Computed values

crystal	symmetry	functional	magnetic moment [μ_B/atom]
KCu5S3	Cmcm	r2SCAN	0.00
Cr2O3	R-3c	r²SCAN+U+rVV10	0.00